## MoW<sub>2</sub>NbS<sub>8</sub> [Pmm2, orthorhombic]
r²SCAN+D3(BJ) results
unit cell volume: 218.2 Å³
number of formula units Z: 1
volume per atom: 18.19 Å³

## Bi<sub>4</sub>Zn<sub>4</sub>CaSr [C2/m, monoclinic]
HSE12s results
unit cell volume: 574.9 Å³
number of atoms in the cell: 20

## Ga<sub>2</sub>PtMg<sub>6</sub> [P-62m, hexagonal]
r2SCAN results
unit cell volume (Z = 1): 171.6 Å³

## InAlAsSb [Pmm2]
PBE results
unit cell volume: 118.6 Å³
number of atoms in the cell: 4
volume per atom: 29.66 Å³

## BiIrO<sub>4</sub> [C2/c, monoclinic]
MACE-MPA-0 (machine-learned potential) results
unit cell volume (24 atoms): 310.3 Å³

## YRh3Si7 [R-3c]
r2SCAN results
unit cell volume (hexagonal axes): 992.6 Å³
number of formula units Z: 6

## barite-type MnBaO<sub>4</sub>
r2SCAN results
unit cell volume: 364.3 Å³
number of formula units Z: 4
volume per atom: 15.18 Å³

## Ni<sub>8</sub>Zr<sub>11</sub> [Immm, orthorhombic]
r2SCAN results
unit cell volume: 670.7 Å³
number of formula units Z: 2